Calculated properties

tetragonal tin copper oxide SnCuO₂ [P4mm]
functional: LDA
unit-cell volume (Z = 1): 58.48 Å³

GeSc2Te4 [Fmmm]
functional: SevenNet-0 (machine-learned potential)
unit-cell volume: 811.1 Å³
number of atoms in the cell: 28
volume per atom: 28.97 Å³

GeSi7 [I-42m]
functional: r2SCAN
unit-cell volume: 326.4 Å³
number of formula units Z: 2

rhombohedral zirconium vanadium carbide ZrV₂C₂ [R3̄m]
functional: PET-MAD-S 1.6 (machine-learned potential)
unit-cell volume (hexagonal axes, Z = 3): 177.0 Å³

BaTiO3 [I4/m]
functional: PBE
unit-cell volume: 626.3 Å³
number of formula units Z: 8

monoclinic Nb₄Ta₂CN₅ [C2/m]
functional: r2SCAN
unit-cell volume (24 atoms): 256.9 Å³

Ga4SnO8 [C2/m]
functional: PBEsol
unit-cell volume (Z = 2): 302.9 Å³

tetragonal sodium lanthanum tin oxide NaLaSn₂O₆ [P4/mmm]
functional: MACE-MPA-0 (machine-learned potential)
unit-cell volume (Z = 1): 135.9 Å³

hexagonal nickel zinc gallium nitride Ni₄ZnGaN₂ [P6̄m2]
functional: r2SCAN
unit-cell volume: 83.85 Å³
number of formula units Z: 1

orthorhombic magnesium thioindate [Imma]
functional: r2SCAN+rVV10
unit-cell volume: 616.3 Å³
number of atoms in the cell: 28

tetragonal Sc-Ta-Au compound Sc₃Ta₃Au₄ [P4/mmm]
functional: PBEsol
unit-cell volume: 183.1 Å³
number of atoms in the cell: 10

orthorhombic KTA [Pna2₁]
functional: PBEsol
unit-cell volume (Z = 8): 931.8 Å³

orthorhombic gadolinium iron cobalt silicide Gd₂Fe₂CoSi₉ [Cmcm]
functional: PBE+U
unit-cell volume (56 atoms): 813.7 Å³

cubic gallium(III) antimonide [Fm3̄m]
functional: vdW-DF-C09
unit-cell volume: 192.5 Å³
number of formula units Z: 4

tetragonal Mn-Fe-Pb-Sn compound Mn₄Fe₂PbSn [P4̄m2]
functional: SevenNet-l3i5 (machine-learned potential)
remark: not the ground state; doubtful: it relaxed to a cell whose proportions differ from the given one's by over 8%
unit-cell volume (8 atoms): 119.6 Å³

orthorhombic lead(II) zirconate
functional: PBE0
unit-cell volume (Z = 8): 573.2 Å³
volume per atom: 14.33 Å³

LaMoO4 [I41/a]
functional: r2SCAN
unit-cell volume (Z = 4): 341.8 Å³
volume per atom: 14.24 Å³

cubic zirconium palladium germanide Zr₄Pd₇Ge₆ [Im3̄m]
functional: PBEsol
unit-cell volume (34 atoms): 555.7 Å³

monoclinic Sb₄STe₅ [C2/m]
functional: r2SCAN+D3(BJ)
unit-cell volume: 627.4 Å³
number of atoms in the cell: 20
volume per atom: 31.37 Å³

Ga4AlBN6 [R3]
functional: r2SCAN
unit-cell volume (hexagonal axes, 36 atoms): 367.3 Å³

Ba2LaRuO6 [R-3]
functional: PBEsol
unit-cell volume (hexagonal axes): 462.2 Å³
number of formula units Z: 3
volume per atom: 15.41 Å³

cubic Al₄Ru₄Fe₄Nb₃Ta [P4̄3m]
functional: r2SCAN
unit-cell volume: 219.2 Å³
number of atoms in the cell: 16
volume per atom: 13.70 Å³

trigonal tin carbide Sn₇C [P3m1]
functional: PET-MAD-S 1.6 (machine-learned potential)
unit-cell volume (Z = 1): 243.5 Å³

rock salt zinc monoxide [Fm3̄m]
functional: r2SCANh
unit-cell volume: 77.04 Å³
number of formula units Z: 4

tetragonal actinium rhodium carbide AcRhC [P4₂/mmc]
functional: PBEsol
unit-cell volume (Z = 2): 118.9 Å³

monoclinic bismuth disulfide [C2/m]
functional: r2SCAN+rVV10
unit-cell volume: 576.2 Å³
number of atoms in the cell: 24
volume per atom: 24.01 Å³

K4TaNb3N8 [P-4]
functional: r2SCAN
unit-cell volume: 293.2 Å³
number of atoms in the cell: 16
volume per atom: 18.33 Å³

Ba6Bi2AsN [P21/c]
functional: r2SCAN+rVV10
unit-cell volume: 778.8 Å³
number of formula units Z: 2

Heusler AlPd₂Sc [Fm3̄m]
functional: LDA
unit-cell volume: 243.8 Å³
number of formula units Z: 4

cubic Mg-Ag-Sn compound MgAgSn [F4̄3m]
functional: r2SCAN
unit-cell volume (Z = 4): 271.8 Å³

Sc2InAlN4 [P2/m]
functional: PBEsol
unit-cell volume: 87.05 Å³
number of formula units Z: 1

GdAg2 [I4/mmm]
functional: LDA
unit-cell volume: 121.0 Å³
number of atoms in the cell: 6